DFT results

crystal, symmetry, system, method, remark, result, measured
lanthanum palladium arsenide (La4Pd12As), Im-3m, -, r²SCAN, -, energy above hull 0.0 meV/atom; cohesive energy 4.84 eV/atom; states at Fermi level 0.21 per eV per atom; unenhanced Sommerfeld coefficient 8.5 mJ/(mol K²); density 9.92 g/cm³, -
intermetallic Ta2Zr2Ru, I4/mmm, -, PBEsol+DMFT, -, electronic heat capacity coefficient γ 12.480 mJ/(mol K²), -
calcium gold silicide (CaAu2Si2), P4/nmm, -, r²SCAN, -, energy above hull 42 meV/atom; cohesive energy 4.12 eV/atom; states at Fermi level 0.33 per eV per atom; unenhanced Sommerfeld coefficient 3.85 mJ/(mol K²); density 8.58 g/cm³; formation energy with spin-orbit coupling -0.501 eV/atom, -
Nb4Cr5MnFe2, Amm2, -, r²SCAN, -, energy above hull 140 meV/atom; cohesive energy 4.53 eV/atom; states at Fermi level 0.87 per eV per atom; unenhanced Sommerfeld coefficient 24.7 mJ/(mol K²); density 7.93 g/cm³, -
Co1 O6 Sb1 Zr1, P42nm, -, r2SCAN+U, -, isochoric heat capacity (50 K) 18.9 J/(mol K); isochoric heat capacity (100 K) 63.0 J/(mol K); isochoric heat capacity (200 K) 131.4 J/(mol K); isochoric heat capacity (298 K) 169.2 J/(mol K); isochoric heat capacity (600 K) 207.0 J/(mol K); isochoric heat capacity (1000 K) 217.8 J/(mol K), -
V6AlSn, Pm-3, -, PBEsol+DMFT, -, electronic heat capacity coefficient γ 58.960 mJ/(mol K²), -
intermetallic Rh2In2Ga, P4/mbm, -, r²SCAN, -, energy above hull 68 meV/atom; cohesive energy 4.19 eV/atom; states at Fermi level 0.51 per eV per atom; unenhanced Sommerfeld coefficient 5.95 mJ/(mol K²); density 9.63 g/cm³, -
intermetallic Y2CoNiZn, Imm2, -, r²SCAN, -, energy above hull 41 meV/atom; cohesive energy 4.11 eV/atom; states at Fermi level 0.55 per eV per atom; unenhanced Sommerfeld coefficient 6.45 mJ/(mol K²); density 6.51 g/cm³, -
Ca1 Ge1 N1, P4/nmm, -, r²SCAN, -, energy above hull 33 meV/atom; cohesive energy 4.36 eV/atom; states at Fermi level 0.17 per eV per atom; unenhanced Sommerfeld coefficient 1.20 mJ/(mol K²); density 4.42 g/cm³, -
As4 Sc5 Se1, I4/m, -, r²SCAN, -, energy above hull 0.0 meV/atom; cohesive energy 5.10 eV/atom; states at Fermi level 0.21 per eV per atom; unenhanced Sommerfeld coefficient 5.0 mJ/(mol K²); density 4.89 g/cm³, -
C8H8Br2CoN4, I4122, -, r2SCAN+rVV10, -, vibrational entropy (50 K) 41 J/(mol K); vibrational entropy (100 K) 108 J/(mol K); vibrational entropy (200 K) 216 J/(mol K); vibrational entropy (298 K) 304 J/(mol K); vibrational entropy (600 K) 518 J/(mol K); vibrational entropy (1000 K) 731 J/(mol K), -
rock-salt TiN, -, +1% (111) biaxial strain, PBEsol+DMFT, -, electronic heat capacity coefficient γ 2.416 mJ/(mol K²), unstrained TiN (Fm-3m): Sommerfeld coefficient = 2.5 mJ/(mol K²) (low-temperature specific heat)
scandium vanadium antimonide (ScVSb), I4/mmm, -, PBEsol+DMFT, -, electronic heat capacity coefficient γ 8.865 mJ/(mol K²), -
intermetallic CaAg6Au6, Immm, -, r²SCAN, -, energy above hull 50 meV/atom; cohesive energy 3.25 eV/atom; states at Fermi level 0.28 per eV per atom; unenhanced Sommerfeld coefficient 8.7 mJ/(mol K²); density 12.48 g/cm³; formation energy with spin-orbit coupling -0.196 eV/atom, -
LiNpAsO, P4/nmm, -, r²SCAN, -, energy above hull 0.0 meV/atom; cohesive energy 4.96 eV/atom; states at Fermi level 0.06 per eV per atom; unenhanced Sommerfeld coefficient 0.52 mJ/(mol K²); density 8.36 g/cm³; formation energy with spin-orbit coupling -2.037 eV/atom, -
lanthanum gold tin germanide (La2Au4Sn3Ge), P-4m2, -, r²SCAN, -, energy above hull 20 meV/atom; cohesive energy 4.16 eV/atom; states at Fermi level 0.37 per eV per atom; unenhanced Sommerfeld coefficient 8.7 mJ/(mol K²); density 10.46 g/cm³; formation energy with spin-orbit coupling -0.657 eV/atom, -
cobalt nickel palladium nitride (Co2NiPdN), P4/mmm, -, r²SCAN, -, energy above hull 14 meV/atom; cohesive energy 4.61 eV/atom; states at Fermi level 0.68 per eV per atom; unenhanced Sommerfeld coefficient 8.05 mJ/(mol K²); density 9.08 g/cm³, -
francium ytterbium fluoride (Fr2YbF4), I4/mmm, -, r²SCAN, -, energy above hull 0.0 meV/atom; states at Fermi level 0.55 per eV per atom; unenhanced Sommerfeld coefficient 9.10 mJ/(mol K²); density 7.10 g/cm³; formation energy with spin-orbit coupling -3.344 eV/atom, -
intermetallic MgNi2Al, Fm-3m, -, PBEsol+DMFT, -, electronic heat capacity coefficient γ 5.828 mJ/(mol K²), -
ScMn2Pd9, P4/mmm, -, r²SCAN, -, energy above hull 5 meV/atom; cohesive energy 4.48 eV/atom; states at Fermi level 0.71 per eV per atom; unenhanced Sommerfeld coefficient 20.0 mJ/(mol K²); density 10.17 g/cm³, -
Cd2P2Se6, R-3, -, r2SCAN+rVV10, -, isochoric heat capacity (50 K) 96 J/(mol K); isochoric heat capacity (100 K) 163 J/(mol K); isochoric heat capacity (200 K) 212 J/(mol K); isochoric heat capacity (298 K) 229 J/(mol K); isochoric heat capacity (600 K) 244 J/(mol K); isochoric heat capacity (1000 K) 247 J/(mol K), -
NiIn:Ag (1 Ag_Ni per 12 Ni sites), -, -, r²SCAN, -, volume change on forming from the elements -6.54 %; heat of formation -0.1925 eV/atom; energy above competing phases 0.0208 eV/atom, -
europium molybdenum fluoride (EuMoF6), R-3, -, r2SCAN+U, -, energy above hull 46 meV/atom; states at Fermi level 0.43 per eV per atom; unenhanced Sommerfeld coefficient 8.08 mJ/(mol K²); density 4.43 g/cm³, -
Ba6 Br3 P1 Te2, C2/m, -, r2SCAN+rVV10, -, energy above hull 10 meV/atom; cohesive energy 4.16 eV/atom; states at Fermi level 0.37 per eV per atom; unenhanced Sommerfeld coefficient 10.3 mJ/(mol K²); density 4.90 g/cm³; formation energy with spin-orbit coupling -1.961 eV/atom, -
C1 Ge1 La3, Pmc21, -, r²SCAN, -, energy above hull 90 meV/atom; cohesive energy 5.16 eV/atom; states at Fermi level 0.68 per eV per atom; unenhanced Sommerfeld coefficient 8.00 mJ/(mol K²); density 6.18 g/cm³, -
In23.3Ga13.5Zn4.1O59.2 glass, -, -, r2SCAN+rVV10, a learned potential made the glass, vibrational entropy at 300 K 2.61 k_B per atom; zero-point energy 63.4 meV/atom, -
PuAuBi2, P4/nmm, -, r2SCAN+rVV10, -, energy above hull 0.0 meV/atom; cohesive energy 3.65 eV/atom; states at Fermi level 0.63 per eV per atom; unenhanced Sommerfeld coefficient 5.96 mJ/(mol K²); density 13.71 g/cm³; formation energy with spin-orbit coupling -0.455 eV/atom, -
InGa3P2As2, P-4m2, -, PET-OMAD-S (machine-learned potential), -, lowest optical phonon at the zone centre (negative if imaginary) 48.83 cm⁻¹; mean linear thermal expansion coefficient at 300 K 5.344 10⁻⁶/K; mean Grüneisen parameter at 300 K 0.642; heat capacity at constant pressure at 300 K 183.44 J/(mol K); entropy at 298.15 K 256.24 J/(mol K), -
strontium iridium germanide (Sr3Ir4Ge4), I-43m, -, r²SCAN, -, energy above hull 0.0 meV/atom; cohesive energy 5.20 eV/atom; states at Fermi level 0.62 per eV per atom; unenhanced Sommerfeld coefficient 16.1 mJ/(mol K²); density 9.58 g/cm³; formation energy with spin-orbit coupling -0.694 eV/atom, -
intermetallic Y2RuAg, P4/mmm, -, r²SCAN, -, energy above hull 81 meV/atom; cohesive energy 4.67 eV/atom; states at Fermi level 0.51 per eV per atom; unenhanced Sommerfeld coefficient 4.84 mJ/(mol K²); density 7.50 g/cm³, -
intermetallic La4Pd, I4/m, -, r²SCAN, -, energy above hull 51 meV/atom; cohesive energy 4.27 eV/atom; states at Fermi level 1.01 per eV per atom; unenhanced Sommerfeld coefficient 11.90 mJ/(mol K²); density 6.65 g/cm³, -
amorphous Si83N10H7 at 2.191 g/cm³, -, -, r2SCAN+rVV10, a learned potential made the glass, vibrational entropy at 300 K 2.24 k_B per atom; zero-point energy 74.4 meV/atom, -